First-principles data

DFT (r2SCAN) predicts that Mo₂Co₃Ir₃ in #6 has an elastic modulus c11 of 490 GPa, an elastic modulus c12 of 157 GPa, an elastic modulus c13 of 187 GPa, an elastic modulus c22 of 524 GPa, an elastic modulus c23 of 160 GPa and an elastic modulus c33 of 497 GPa.